Sc2HfSb3 (space group I4/mmm) by r2SCAN+rVV10 => energy above hull 48 meV/atom, cohesive energy 4.84 eV/atom, states at Fermi level 0.33 per eV per atom, unenhanced Sommerfeld coefficient 4.62 mJ/(mol K²), density 7.11 g/cm³, formation energy with spin-orbit coupling -0.924 eV/atom
Sr2Ti2AsSbOF2 (space group I4mm) by PBEsol+DMFT => electronic heat capacity coefficient γ 13.239 mJ/(mol K²)
Ga9Pd2Yb3 (space group Immm) by DFT (r2SCAN) => energy above hull 0.0 meV/atom, cohesive energy 3.51 eV/atom, states at Fermi level 0.56 per eV per atom, unenhanced Sommerfeld coefficient 18.5 mJ/(mol K²), density 9.00 g/cm³, formation energy with spin-orbit coupling -0.670 eV/atom
Rh2MnLa2 (space group Immm) by DFT (r2SCAN) => energy above hull 40 meV/atom, cohesive energy 5.00 eV/atom, states at Fermi level 0.72 per eV per atom, unenhanced Sommerfeld coefficient 8.45 mJ/(mol K²), density 8.04 g/cm³
CuRuCoTa (space group Pmmm) by DFT (r2SCAN) => energy above hull 89 meV/atom, cohesive energy 5.84 eV/atom, states at Fermi level 0.41 per eV per atom, unenhanced Sommerfeld coefficient 3.84 mJ/(mol K²), density 12.65 g/cm³, formation energy with spin-orbit coupling -0.129 eV/atom
Ta2FeSe6 (space group C2/m) by r2SCAN+rVV10 => energy above hull 30 meV/atom, cohesive energy 4.92 eV/atom, states at Fermi level 0.17 per eV per atom, unenhanced Sommerfeld coefficient 3.60 mJ/(mol K²), density 7.47 g/cm³, formation energy with spin-orbit coupling -0.711 eV/atom
Ag4CuCl8 (space group C2/m) by r2SCAN+U+rVV10 => energy above hull 48 meV/atom, states at Fermi level 0.41 per eV per atom, unenhanced Sommerfeld coefficient 12.5 mJ/(mol K²), density 4.43 g/cm³
NaCs2AsO4 (space group P21/m) by DFT (r2SCAN) => vibrational entropy (50 K) 40.8 J/(mol K), vibrational entropy (100 K) 98.4 J/(mol K), vibrational entropy (200 K) 184.8 J/(mol K), vibrational entropy (298 K) 247.2 J/(mol K), vibrational entropy (600 K) 371.2 J/(mol K), vibrational entropy (1000 K) 468.8 J/(mol K)
Zn2Au2La (space group I4/mmm) by DFT (r2SCAN) => energy above hull 1 meV/atom, cohesive energy 3.36 eV/atom, states at Fermi level 0.57 per eV per atom, unenhanced Sommerfeld coefficient 6.70 mJ/(mol K²), density 10.56 g/cm³, formation energy with spin-orbit coupling -0.642 eV/atom
Sn2Au2Sr (space group P21/m) by DFT (r2SCAN) => energy above hull 0.0 meV/atom, cohesive energy 3.62 eV/atom, states at Fermi level 0.39 per eV per atom, unenhanced Sommerfeld coefficient 4.60 mJ/(mol K²), density 9.48 g/cm³, formation energy with spin-orbit coupling -0.598 eV/atom
InKTe2 (space group I4/mcm) by r2SCAN+rVV10, harmonic => ratio of the lowest phonon gap's upper edge to its lower (1 if there is no gap) by r2SCAN 1, zero-point energy by r2SCAN 18.6 meV per atom, vibrational entropy at 298 K by r2SCAN 185.6 J/(mol K)
Ti2CN4 (space group P-3m1) by DFT (r2SCAN) => entropy at 298.15 K 104.93 J/(mol K)
amorphous Sn0.68Al0.18In0.14O1.84 by r2SCAN+rVV10 (remark: a learned potential made the glass) => vibrational entropy at 300 K 2.26 k_B per atom, zero-point energy 71.4 meV/atom
Pd2In3 with Fe on 3 of 8 Pd sites and Sn on 6 of 12 In sites by DFT (r2SCAN) (remark: it fails the test of stability) => volume change on forming from the elements -7.22 %, heat of formation -0.2265 eV/atom, energy above competing phases 0.1252 eV/atom
Pt3NiRu4P4 (space group P-43m) by PBEsol+DMFT => electronic heat capacity coefficient γ 11.63 mJ/(mol K²)
Sc2Rb2Sb2S (space group I4/mmm) by r2SCAN+rVV10 => energy above hull 0.0 meV/atom, cohesive energy 3.92 eV/atom, states at Fermi level 0.20 per eV per atom, unenhanced Sommerfeld coefficient 3.29 mJ/(mol K²), density 4.03 g/cm³, formation energy with spin-orbit coupling -1.239 eV/atom